Crystal, Space group, Case, Functional, Remark, Result
tetragonal Fe5SiB2, "I4/mcm, #140", (112) surface plane, DFT (PBEsol), -, E_surf 2.78 J m-2
orthorhombic Ca3Sn2O7, "Cmc2_1, #36", n-type carriers, r2SCAN + SOC, -, maximum PF/τ at room temperature 2.8 ×10¹⁰ W/(m K² s); maximum PF/τ at 600 K 7.6 ×10¹⁰ W/(m K² s); maximum PF/τ at 900 K 13 ×10¹⁰ W/(m K² s)
monoclinic NdCl3·6H2O, "P2/c, #13", -, r2SCAN+rVV10, -, stiffness matrix element C44 6.9 GPa; stiffness matrix element C55 10.3 GPa; stiffness matrix element C66 12.4 GPa; stiffness matrix element C15 4.0 GPa; stiffness matrix element C25 1.4 GPa; stiffness matrix element C35 -1.8 GPa
orthorhombic Cu2Cd3Zn4GeS10, "Pmm2, #25", -, r2SCAN+rVV10, -, volumetric mass density 4.53 g/cc; formation energy with respect to competing phases 37 meV atom⁻¹; E_coh 3.41 eV atom⁻¹
orthorhombic SrSc2S4, "Pnma, #62", "scandium vacancy, site 4c at 0.06 0.25 0.39", hybrid DFT (HSE06), -, E(3+/+) - E_VBM 0.15 eV; E_CBM - E(3+/+) 2.18 eV; E(+/−) - E_VBM 0.77 eV; E_CBM - E(+/−) 1.57 eV; E(−/3−) - E_VBM 1.15 eV; E_CBM - E(−/3−) 1.18 eV
HfSiNO glass (atomic ratio Hf:Si:N:O = 18.2:18.2:18.2:45.5), -, native nitrogen interstitial, hybrid DFT (HSE06), this method failed its lab check in oxides; a learned potential made the glass, "σ[ε(+1/0)] over sites, level referenced to the VBM 0.47 eV; σ[ε(0/-1)] over sites, level referenced to the VBM 0.69 eV; σ[ε(-2/-3)] over sites, level referenced to the VBM 0.45 eV; σ[ε(+1/-1)] over sites, level referenced to the VBM 0.49 eV; σ[ε(0/-2)] over sites, level referenced to the VBM 0.26 eV; σ[ε(-1/-3)] over sites, level referenced to the VBM 0.52 eV"
layered α-lithium metaaluminate, -, -, DD-r2SCANH, -, calculated band gap E_g 10.67 eV
monoclinic InAlBSb3, "Cm, #8", -, SevenNet-0 (machine-learned potential), -, enthalpy of formation 0.19 eV atom⁻¹
orthorhombic Sr2Al3Si4, "Cmce, #64", -, DFT (r2SCAN), -, C_abs/V of a small sphere in water (400–700 nm) 11 μm²/μm³; C_abs/V of a small sphere in water (700–1350 nm) 3.6 μm²/μm³
orthorhombic lithium orthoniobate, "Pmn2_1, #31", -, DFT (r2SCAN), -, stiffness matrix element C44 38.4 GPa; stiffness matrix element C55 44.4 GPa; stiffness matrix element C66 32.8 GPa
zinc-blende GaSb, F-43m, Be on Ga's site next to a vacancy of Sb, hybrid DFT (HSE06), -, net spin magnetic moment m_s at defect charge +2 0 μB; net spin magnetic moment m_s at defect charge 0 0 μB
ZnBeGe2N4, I-4, -, Boltzmann equation in the hybrid HSE06, -, "off-diagonal share of the lattice thermal conductivity at room temperature in an HSE06 BTE calculation 0.00 %; ratio of largest to smallest principal lattice thermal conductivity at room temperature from the phonon Boltzmann equation at the HSE06 level 1.22; smallest eigenvalue of κ_lat (HSE06, phonon BTE, T = 300 K) 48.50 W m⁻¹ K⁻¹; average phonon linewidth-to-frequency ratio at room temperature from the Boltzmann transport equation with HSE06 0.30 %; HSE06 lattice thermal conductivity κ_lat at room temperature, averaged over x, y and z 52.1 W m⁻¹ K⁻¹"
tetragonal Ti3Mn2Pt, "P4/mmm, #123", -, PBEsol + SOC, -, ħω_p 3.1 eV; RMS Fermi speed 0.33 ×10⁶ m/s; total density of states at E_F (spin up + spin down) 0.46 per eV per atom; electron–phonon mass-enhancement parameter λ 0.29; transport electron-phonon coupling constant 0.23; energy below which phonons contribute 50% of the transport coupling constant λ_tr 25 meV
triclinic Ba2Fe3O8, "P-1, #2", -, r2SCAN+U, without LO-TO splitting, highest optical phonon frequency at Γ 664 1/cm
ZrRuTe, F-43m, -, N12, -, lowest Γ-point phonon frequency excluding acoustic modes (imaginary reported as negative) 188.6 1/cm; double refraction (n_e − n_o) 0.000
monolayer MgAl2Se4 stacked on monolayer InSe, -, -, r2SCAN+rVV10 with HSE06 band edges, -, conduction band offset E_c(MgAl2Se4) − E_c(InSe) 0.802 eV
tetragonal Hf2Ga5, "P4/mbm, #127", -, DFT (r2SCAN), -, main component V_zz of the EFG tensor at Hf -14.9 ×10²¹ V/m²; EFG asymmetry (Hf) 0.10; Hf quadrupolar coupling constant C_Q (absolute value) 1216 MHz; highest NQR transition frequency for Hf 260 MHz
hexagonal CsZnP, "P-6m2, #187", -, DFT (r2SCAN), -, calculated band gap E_g 1.13 eV
cubic Pb7SnTe8, "Fm-3m, #225", -, hybrid DFT (HSE06), without spin-orbit coupling, calculated band gap E_g 0.73 eV
Mn2(PO4)(P2O7), P-1, -, r2SCAN+U, -, enthalpy of formation -2.24 eV atom⁻¹
amorphous Ta0.6Al0.4O2.1 on GaN, -, -, DFT (r2SCAN), a learned potential made the glass, density ρ of the insulating film 5.59 g/cc; high-frequency dielectric constant of the insulator 3.30
orthorhombic ordered MoAs0.5P0.5, "Imm2, #44", -, DFT (r2SCAN), -, stiffness matrix element C11 356 GPa; stiffness matrix element C12 150 GPa; stiffness matrix element C13 160 GPa; stiffness matrix element C22 373 GPa; stiffness matrix element C23 138 GPa; stiffness matrix element C33 291 GPa
TaPSe, Immm, -, SevenNet-0 (machine-learned potential), -, compression modulus 133 GPa
tetragonal AgMg2GeSe4, "I-42m, #121", -, r2SCAN+rVV10, -, modulus of elasticity in shear 8.1 GPa; Young's modulus E 23.1 GPa; ν 0.42; volumetric mass density 4.30 g/cc; B 48.9 GPa; universal anisotropy 0.31
BiZnF5, C2/c, -, DFT (r2SCAN), -, mean atoms-in-molecules (AIM) charge on Bi 2.30 e; mean atoms-in-molecules (AIM) charge on Zn 1.54 e; mean atoms-in-molecules (AIM) charge on F -0.77 e
monoclinic LiN3O4·2H2O, "C2/c, #15", -, r2SCAN+rVV10, -, main component V_zz of the EFG tensor at Li 0.078 ×10²¹ V/m²; EFG asymmetry (Li) 0.05; Li quadrupolar coupling constant C_Q (absolute value) 0.076 MHz; highest NQR transition frequency for Li 0.038 MHz
amorphous Ta2O5, -, "Cu on Ta's site, mean over sites", hybrid DFT (HSE06), this method missed its lab check; a learned potential made the glass, E_c − E_vert(-1→0) 4.58 eV; vertical (Franck–Condon) -1 → -2 transition level above the VBM 4.90 eV; E_c − E_vert(-1→-2) -0.01 eV; vertical (Franck–Condon) -2 → -3 transition level above the VBM 2.98 eV; E_c − E_vert(-2→-3) 1.90 eV
rhombohedral CsK2Pt3P2, "R-3m, #166", -, r2SCAN+rVV10, -, minimum platinum–phosphorus bond distance d_min 2.34 Å; minimum potassium–phosphorus bond distance d_min 3.26 Å; minimum cesium–potassium bond distance d_min 3.67 Å
orthorhombic gallium tantalate, "Pnc2, #30", chromium substitutional on gallium, "r2SCAN, against HSE06's band edges", -, "donor CTL below the CB minimum 3.32 eV; deepest defect transition level, from the nearer of the VBM and CBM 1.76 eV; acceptor ionisation energy (E_A − E_V) 4.72 eV"
PuPO4, P21/c, -, DFT (r2SCAN), -, electron density-of-states effective mass 18 mₑ; N_C (300 K) 1.9e+21 cm^-3; ΔE to next CB (same spin) 0.00 eV; absolute energy difference between the majority- and minority-spin conduction band edges 1.61 eV; valence-band density-of-states effective mass 25 mₑ; 300 K effective density of valence-band states N_V 3.2e+21 cm^-3
tetragonal V2FeAl, "I4/mmm, #139", -, DFT (r2SCAN), -, L* value 78; redness (a*) 0.00; b* -4; chroma C* 4
WRu2, I41/amd, (116) surface, DFT (r2SCAN), -, ΔE_CO* (r2SCAN) -2.038 eV